Calculated properties

Task: estimate the PET-OMat-S (machine-learned potential) result for Pt3Ir2Co5 in P3m1.
Answer: Hill-averaged shear modulus GH 80.02 GPa, Young's modulus (Voigt–Reuss–Hill average) 215.1 GPa, C11 405.0 GPa, C12 169.7 GPa, C13 146.7 GPa and C33 344.5 GPa

Task: estimate the r²SCAN result for Ti4GeBi2 in I4/mcm.
Answer: mean Bader charge on titanium atoms 1.02 e, mean Bader charge on germanium atoms -1.64 e and mean Bader charge on bismuth atoms -1.22 e

Q: What does r²SCAN give for As2CrTi in P-3m1, trigonal?
A: The modulus of the chromium nuclear quadrupole coupling e²Qq/h is 7.19 MHz, the frequency of the uppermost Cr NQR line is 3.73 MHz, the electric field gradient (EFG) Vzz at arsenic nuclei is 1.84 ×10²¹ V/m², the arsenic electric field gradient (EFG) asymmetry parameter is 0.80, the modulus of the arsenic nuclear quadrupole coupling e²Qq/h is 13.8 MHz and the frequency of the uppermost As NQR line is 7.62 MHz.

Task: estimate the r²SCAN result for BaMgRhZn2 in P4/mmm, tetragonal.
Answer: volume 24.0 Å³ per atom